Simulation summary

* Hf4RuRh3 (I4/mmm): DFT-r2SCAN real part of the dielectric constant at a wavelength of 633 nm -0.94, imaginary part of the dielectric constant at a wavelength of 633 nm 12
* AuInLa$_{6}$ (#139): DFT-r2SCAN real part of the dielectric constant at a wavelength of 633 nm -12, imaginary part of the dielectric constant at a wavelength of 633 nm 23
* AuBa$_{6}$Rh (#12): r²SCAN+rVV10 real part of the dielectric constant at a wavelength of 633 nm -4.0, imaginary part of the dielectric constant at a wavelength of 633 nm 10
* Cu$_{2}$ScY (#38): DFT-r2SCAN real part of the dielectric constant at a wavelength of 633 nm -9.9, imaginary part of the dielectric constant at a wavelength of 633 nm 11
* In$_{4}$La$_{3}$Si (#140): DFT-r2SCAN real part of the dielectric constant at a wavelength of 633 nm -0.05, imaginary part of the dielectric constant at a wavelength of 633 nm 16
* InLa (#63): DFT-r2SCAN real part of the dielectric constant at a wavelength of 633 nm 2.2, imaginary part of the dielectric constant at a wavelength of 633 nm 20
* La2Ga3Al2 (Cmcm): DFT-r2SCAN real part of the dielectric constant at a wavelength of 633 nm -2.6, imaginary part of the dielectric constant at a wavelength of 633 nm 27
* Sr2RhPt (Amm2): DFT-r2SCAN real part of the dielectric constant at a wavelength of 633 nm 5.2, imaginary part of the dielectric constant at a wavelength of 633 nm 13